DFT results

## rhombohedral CdPSe₃ (R-3)
rVV10 results
conventional cell volume (hexagonal axes): 763.4 Å³
number of atoms in the cell: 30

## Cu3PSe4 (Pmn21)
r²SCAN+rVV10 results
conventional cell volume (Z = 2): 321.6 Å³

## hexagonal ordered Ba₀.₅Ca₀.₅Ni₂Ge (P-6m2)
PET-OMat-S (machine-learned potential) results
conventional cell volume (8 atoms): 154.1 Å³

## monoclinic Li₄Ni₃Ti₃Nb₂O₁₆ (Cm)
r²SCAN+U results
conventional cell volume: 602.6 Å³
number of formula units Z: 2
volume per atom: 10.76 Å³

## monoclinic Sr₂MnFe₂O₆ (C2/m)
PBE+U results
conventional cell volume: 312.6 Å³
number of formula units Z: 2

## orthorhombic TiPt₅ (Cmmm)
DFT (PBEsol) results
conventional cell volume: 178.6 Å³
number of atoms in the cell: 12

## hexagonal Ag₃PO₄ (P6₃mc)
r2SCAN meta-GGA results
conventional cell volume: 222.4 Å³
number of formula units Z: 2

## monoclinic Cr₃Nb₇ (C2/m)
DFT (PBEsol) results
conventional cell volume (Z = 2): 312.6 Å³
volume per atom: 15.63 Å³

## wurtzite CdTe (P63mc)
r²SCANh+SOC results
conventional cell volume: 140.3 Å³
number of atoms in the cell: 4

## orthorhombic RuB₂
r2SCAN meta-GGA results
conventional cell volume: 53.78 Å³
number of atoms in the cell: 6
volume per atom: 8.964 Å³

## Na6AsPS4Se4 (P1)
PET-OMAD-S (machine-learned potential) results
conventional cell volume: 362.0 Å³
number of atoms in the cell: 16

## orthorhombic Pd₈AuSn₂ (Immm)
MACE-MPA-0 (machine-learned potential) results
conventional cell volume: 376.9 Å³
number of formula units Z: 2

## cubic NbCu₂ (Fd-3m)
DFT (PBEsol) results
conventional cell volume (Z = 8): 320.2 Å³

## D022 TiAl₃
MACE-MPA-0 (machine-learned potential) results
conventional cell volume: 124.6 Å³
number of formula units Z: 2
volume per atom: 15.57 Å³

## YCl3 (P63/m)
DFT (PBE) results
remark: doubtful: it relaxed to a cell whose proportions differ from the given one's by over 8%
conventional cell volume: 206.2 Å³
number of atoms in the cell: 8
volume per atom: 25.77 Å³

## hexagonal CaNpF₆ (P-6m2)
r2SCAN meta-GGA results
conventional cell volume (8 atoms): 98.48 Å³

## tetragonal PF₅ (P4/n)
HSE06+D3 results
conventional cell volume (12 atoms): 161.0 Å³
volume per atom: 13.42 Å³

## rhombohedral Mg₂MnGeO₆ (R3)
r²SCAN+U results
conventional cell volume (hexagonal axes, Z = 3): 290.7 Å³
volume per atom: 9.690 Å³

## trigonal MoSSe (P-3m1)
PBE+D3(BJ) results
conventional cell volume (6 atoms): 110.7 Å³

## tetragonal SrLaRuO₄ (I4mm)
r2SCAN meta-GGA results
conventional cell volume: 193.9 Å³
number of atoms in the cell: 14

## cubic ZrFeCo₄ (F-43m)
EAM (force field) results
conventional cell volume (24 atoms): 301.3 Å³

## monoclinic VTa₂Nb₂ (C2/m)
r²SCAN+SOC results
conventional cell volume (10 atoms): 171.4 Å³
volume per atom: 17.14 Å³

## monoclinic Rb₄BiSb(IO₃)₁₀ (C2)
r²SCANh results
conventional cell volume: 1617 Å³
number of formula units Z: 2

## monoclinic Al₃B₃N₅P (Cm)
PET-MAD-S 1.6 (machine-learned potential) results
conventional cell volume: 252.0 Å³
number of atoms in the cell: 24